Within r2SCAN+rVV10, Cr3MoSe8 (space group Pm, no. 6) is found to have an elastic modulus c44 of 11.8 GPa, an elastic modulus c55 of 12.0 GPa, an elastic modulus c66 of 48.6 GPa, an elastic modulus c15 of 3.0 GPa, an elastic modulus c25 of -3.0 GPa and an elastic modulus c35 of 0.1 GPa.

FeB-type YNi (space group Pnma) was studied in r²SCAN, where its elastic modulus c11 equals 107 GPa, its elastic modulus c12 equals 72.6 GPa, its elastic modulus c13 equals 60.0 GPa, its elastic modulus c22 equals 113 GPa, its elastic modulus c23 equals 76.7 GPa and its elastic modulus c33 equals 105 GPa.

CsDyCdSe3 (space group Cmcm, no. 63) was studied in r2SCAN+rVV10, where its elastic modulus c44 equals 11.1 GPa, its elastic modulus c55 equals 24.1 GPa and its elastic modulus c66 equals 16.2 GPa.

Ba3Ga2N4 (space group C2/c) was studied in r²SCAN, where its elastic modulus c46 equals 8.4 GPa.

Within r²SCAN, LaAu2Si2 (space group I4/mmm, no. 139) is found to have an elastic modulus c11 of 183 GPa, an elastic modulus c12 of 60.4 GPa, an elastic modulus c13 of 95.1 GPa, an elastic modulus c33 of 192 GPa, an elastic modulus c44 of 73.9 GPa and an elastic modulus c66 of 37.2 GPa.

C10H22Cl2CuN2 (space group C2, no. 5) was studied in r2SCAN+rVV10, where its elastic modulus c11 equals 22.0 GPa, its elastic modulus c12 equals 8.6 GPa, its elastic modulus c13 equals 13.8 GPa, its elastic modulus c22 equals 42.7 GPa, its elastic modulus c23 equals 3.4 GPa and its elastic modulus c33 equals 29.3 GPa.

C18H32N4O4 (space group P-1, no. 2) was studied in r2SCAN+rVV10, where its elastic modulus c11 equals 17.4 GPa, its elastic modulus c12 equals 12.2 GPa, its elastic modulus c13 equals 5.1 GPa, its elastic modulus c22 equals 15.6 GPa, its elastic modulus c23 equals 6.5 GPa and its elastic modulus c33 equals 25.6 GPa.

Within r2SCAN+rVV10, C6H18Cl4P2Si (space group P21/c, no. 14) is found to have an elastic modulus c44 of 7.1 GPa, an elastic modulus c55 of 7.0 GPa, an elastic modulus c66 of 7.4 GPa, an elastic modulus c15 of -0.3 GPa, an elastic modulus c25 of -1.5 GPa and an elastic modulus c35 of 0.0 GPa.

Y3Fe8Ni (space group R-3m, no. 166) was studied in r²SCAN, where its elastic modulus c11 equals 180 GPa, its elastic modulus c12 equals 58.6 GPa, its elastic modulus c13 equals 78.6 GPa, its elastic modulus c33 equals 204 GPa, its elastic modulus c44 equals 53.1 GPa and its elastic modulus c14 equals 5.1 GPa.

Within r²SCAN, Sr2P2O7 (space group C2/m, no. 12) (remark: elastically unstable) is found to have an elastic modulus c11 of 173 GPa, an elastic modulus c12 of 45.5 GPa, an elastic modulus c13 of 57.6 GPa, an elastic modulus c22 of 123 GPa, an elastic modulus c23 of 72.0 GPa and an elastic modulus c33 of 107 GPa.

Within r²SCAN, HfRh3B (space group Pm-3m, no. 221) is found to have an elastic modulus c11 of 434 GPa, an elastic modulus c12 of 148 GPa and an elastic modulus c44 of 93.8 GPa.

C6H8O6U (space group P-1, no. 2) was studied in r2SCAN+rVV10, where its elastic modulus c11 equals 27.9 GPa, its elastic modulus c12 equals 30.5 GPa, its elastic modulus c13 equals 6.4 GPa, its elastic modulus c22 equals 56.3 GPa, its elastic modulus c23 equals 15.9 GPa and its elastic modulus c33 equals 37.6 GPa.

CrV2O5 (space group Cc, no. 9) was studied in r2SCAN+U, where its elastic modulus c11 equals 336 GPa, its elastic modulus c12 equals 149 GPa, its elastic modulus c13 equals 159 GPa, its elastic modulus c22 equals 380 GPa, its elastic modulus c23 equals 127 GPa and its elastic modulus c33 equals 347 GPa.

Pt5Ge2 (space group P4/mmm, no. 123) was studied in r²SCAN, where its elastic modulus c11 equals 282 GPa, its elastic modulus c12 equals 207 GPa, its elastic modulus c13 equals 171 GPa, its elastic modulus c33 equals 282 GPa, its elastic modulus c44 equals 75.9 GPa and its elastic modulus c66 equals 113 GPa.

Within r²SCAN, Sr2HfNbO6 (space group P4/mmm, no. 123) is found to have an elastic modulus c11 of 372 GPa, an elastic modulus c12 of 87.2 GPa, an elastic modulus c13 of 88.1 GPa, an elastic modulus c33 of 348 GPa, an elastic modulus c44 of 73.4 GPa and an elastic modulus c66 of 74.4 GPa.

AgFeSi2O6 (space group C2/c) was studied in r2SCAN+U, where its elastic modulus c46 equals -1.4 GPa.

Y10Si3Sb3 (space group P-62m, no. 189) was studied in r²SCAN, where its elastic modulus c11 equals 152 GPa, its elastic modulus c12 equals 51.8 GPa, its elastic modulus c13 equals 35.7 GPa, its elastic modulus c33 equals 115 GPa and its elastic modulus c44 equals 47.2 GPa.

Ca2Rh2Al3 (space group C2/m) was studied in r²SCAN, where its elastic modulus c46 equals 3.8 GPa.

Within r2SCAN+rVV10, Ba2SrCa3Te6 (space group C2/m, no. 12) is found to have an elastic modulus c44 of 36.0 GPa, an elastic modulus c55 of 19.4 GPa, an elastic modulus c66 of 17.2 GPa, an elastic modulus c15 of 8.1 GPa, an elastic modulus c25 of -4.7 GPa and an elastic modulus c35 of -4.6 GPa.

Ba2Pd2Bi (space group Immm, no. 71) was studied in r2SCAN+rVV10, where its elastic modulus c44 equals 15.8 GPa, its elastic modulus c55 equals 23.0 GPa and its elastic modulus c66 equals 22.2 GPa.

Within r²SCAN, Mg6GaGe2 (space group Immm, no. 71) is found to have an elastic modulus c44 of 39.4 GPa, an elastic modulus c55 of 39.4 GPa and an elastic modulus c66 of 41.4 GPa.

Within r²SCAN, AuAsO4 (space group I-4, no. 82) is found to have an elastic modulus c11 of 193 GPa, an elastic modulus c12 of -35.4 GPa, an elastic modulus c13 of 42.9 GPa, an elastic modulus c33 of 60.9 GPa, an elastic modulus c44 of 30.8 GPa and an elastic modulus c66 of 27.5 GPa.

Within r2SCAN+rVV10, Sr8Bi5I (space group I-4, no. 82) is found to have an elastic modulus c16 of 1.0 GPa.

Within r²SCAN, Ho4FeGa12 (space group Im-3m, no. 229) is found to have an elastic modulus c11 of 162 GPa, an elastic modulus c12 of 47.1 GPa and an elastic modulus c44 of 55.2 GPa.